| compound | symmetry | functional | incompressibility [GPa] | observed |
|---|---|---|---|---|
| K2TlAs | P21/m | r²SCAN+rVV10 | 18 | - |
| Cr₅SrSe₈ | Cm, No. 8 | DFT (r2SCAN) | 55 | - |
| Zn₃AuPtRhZr₃ | P6̄, No. 174 | DFT (r2SCAN) | 149 | - |
| magnesium metasilicate | C2/m, No. 12 | DFT (PBEsol) | 133 | MgSiO3 (Ca-poor pyroxene): bulk modulus 108 GPa (adiabatic) |
| VTaNa₂Se₄ | P6̄m2, No. 187 | DFT (PBEsol) | 68 | - |
| Ti₂ZrScSb₂ | I4mm, No. 107 | DFT (r2SCAN) | 106 | - |
| Au₂PdSr | R3̄m, No. 166 | DFT (r2SCAN) | 97 | - |
| Na4Cu(P3O9)2·4H2O | P-1 | DFT (r2SCAN) | 36 | - |
| InHf₃N₄ | Pm3̄m, No. 221 | DFT (PBEsol) | 238 | - |
| PtPdSr₄ | P4/mmm, No. 123 | DFT (r2SCAN) | 33 | - |
| AgBiS₂O₈ | R3̄, No. 148 | DFT (r2SCAN) | 46 | - |
| GaNiLa₂ | R3m, No. 160 | DFT (PBEsol) | 35 | - |
| Pd₅Mn | Amm2, No. 38 | MACE-MPA-0 (machine-learned potential) | 144 | - |
| InAg₄Au | P3m1, No. 156 | DFT (PBEsol) | 108 | - |
| CsRb3Ca4As2Sb2 | I4mm | SevenNet-0+D3(BJ) (machine-learned potential) | 19 | - |
| cubic perovskite cesium strontium chloride | - | r²SCAN+rVV10 | 25 | - |